[r2SCAN] Ta on AlGaAs2(110): γ_int = 0.605 J m⁻²
[r2SCAN] TiSi on Ge(001): γ_int = 1.02 J m⁻²
[r2SCAN] Er on Si(111): γ_int = -1.64 J m⁻²
[r2SCAN] NbAu₂/InP(100): γ_int = 0.96 J m⁻²
[r2SCAN] Ti/β-Ga₂O₃(100): γ_int = -5.03 J m⁻²
[r2SCAN] YSn₃/3C-SiC(100): γ_int = 1.55 J m⁻²
[r2SCAN] TiSi/CdZnTe₂(001): γ_int = 0.766 J m⁻²
[r2SCAN] Er₃Si₅/Si(111), with interfacial Ir: γ_int = -0.20 J m⁻²